According to DFT-r2SCAN, Li4CuWO6 (C2, #5) has a mean atomic volume of 9.0 A^3/atom.

At the DFT-r2SCAN level, a neutral Sn monovacancy (V_Sn) (next to 1 Se and 5 Te) in Pb3Sn3SeTe5 (P2/m, #10) (24-atom cell) shows a mean radial shift ⟨Δr⟩ of the defect's first neighbours (negative if inward) of 0.106 Å and a maximum atomic displacement in the host lattice of 0.332 Å.

According to r2SCAN with HSE06 band edges, N on O's site in Zn3O(SO4)2 (P21/m) (site 2e at 0.13 0.25 0.01) has a PL FWHM (300 K, electron capture, initial charge 0) of 0.68 eV.

At the DFT-r2SCAN level, BaYF5 (P4/mmm, #123) shows a 5p orbital population per Ba atom (occupied states) of 5.9, an occupied Ba 5p band centre relative to the VBM of -8.58 eV, a 4d orbital population per Y atom (occupied states) of 0.9, an occupied Y 4d band centre relative to the VBM of -2.87 eV, a 2p orbital population per F atom (occupied states) of 5.7 and an occupied F 2p band centre relative to the VBM of -1.76 eV.

At the r2SCAN+rVV10 level, Cs3La3US8 (R-3m, #166) shows a valence band effective density of states Nv at 300 K of 7.1e+19 cm^-3, a separation of the two highest valence bands in the VBM spin channel of 0.29 eV and a ΔE to VB top of opposite spin of 1.63 eV.

At the r2SCAN+SOC level, Si replacing C (Si_C) (site 3 of 3) in Y4C5 (Pbam, #55) (1 in 20) (remark: doubtful: it includes the strain energy of another functional's geometry) shows a substitutional energy of 1.81 eV.

According to DFT-r2SCAN, CoB (Cmcm, #63) has a magnetization M of 0.00 μB/atom.

According to r2SCAN+rVV10, Bi2Te3 (R3m, #160) has an average QTAIM atomic volume of Bi of 27.1 Å3 and an average QTAIM atomic volume of Te of 41.0 Å3.

According to SCAN+rVV10, the (110) surface of Y2CoZn (Fm-3m) (12.0 Å film) (remark: doubtful: it includes the strain energy of another functional's geometry) has a surface formation energy of 1.37 J m-2.

According to DFT-PBEsol, Cu3AgCl4 (I-42m) has a lowest zone-center optical phonon frequency (negative if imaginary) of 17.13 1/cm.

According to DFT-r2SCAN, SrCa2Au2 (Cmc21, #36) has an interband ε2 at 0.5 eV of 61, an interband ε2 at 0.75 eV of 42, an interband ε2 at 1 eV of 39, an interband ε2 at 1.25 eV of 26, an interband ε2 at 1.5 eV of 18 and an interband ε2 at 2 eV of 9.0.

According to DFT-PBEsol, SnWO5 (C2, #5) (+3% uniaxial strain along [010]) has a mean atomic volume of 12.1 A^3/atom.

According to DFT-r2SCAN, La(HCO2)3 (R3m, #160) has a wavenumber ν̃ of the most intense IR line of 1592 1/cm, a maximum IR mode intensity of 4310 km/mol, an infrared intensity sum of 7597 km/mol and a highest LO frequency of the IR-active modes of 3022 1/cm.

According to DFT-r2SCAN, Sr2AlRuO6 (Fm-3m, #225) has a mean phonon frequency ⟨ω⟩ for Sr atoms of 138 1/cm, a mean phonon frequency ⟨ω⟩ for Al atoms of 382 1/cm, a mean phonon frequency ⟨ω⟩ for Ru atoms of 282 1/cm and a mean phonon frequency ⟨ω⟩ for O atoms of 419 1/cm.

At the DFT-r2SCAN level, FeRuAl2 (P4/mmm, #123) shows an EFG Vzz (Fe) of 5.83 ×10²¹ V/m², a ηQ(Fe) of 0.11, an EFG Vzz (Ru) of -3.84 ×10²¹ V/m², a ηQ(Ru) of 0.04, a magnitude of e²qQ/h at the Ru site of 42.7 MHz and a highest NQR transition frequency for Ru of 12.8 MHz.

At the DFT-HSE06 level, a random alloy of (Bi0.9665B0.0335)2Te3 (R-3m, #166) (remark: The cell didn't keep the structure that is given, since its atoms moved up to 1.2 Å from their sites, so its values are those of a distorted form) shows a calculated VBM–CBM gap of 0.99 eV.